Computed values

[SevenNet-0 (machine-learned potential)] Y2OS2 [P2_1/c]: volume of the conventional unit cell = 392.1 Å³, number of atoms in the cell = 20
[SevenNet-0 (machine-learned potential)] Y2MgO4 [Cmce]: cell volume V (28 atoms) = 356.4 Å³
[PBE+D3(BJ)] Mo2S3Se [Pm]: volume of the unit cell = 214.6 Å³, number of formula units Z = 2
[r2SCAN+U+rVV10] Mn2O(SeO3)2 [C2]: volume of the conventional unit cell (22 atoms) = 327.1 Å³
[DFT-r2SCAN] AlZn4AsS4 [Cmc2_1]: unit cell volume (40 atoms) = 810.4 Å³
[PET-OMAD-S (machine-learned potential)] rock-salt ScS: unit cell volume = 136.2 Å³, number of atoms in the cell = 8, volume per atom = 17.02 Å³
[vdW-DF-cx] Al2CaS4 [Fd-3m]: cell volume = 1185 Å³, number of atoms in the cell = 56
[DFT-r2SCAN] Sc3BSb [Pm-3m]: unit-cell volume (Z = 1) = 99.15 Å³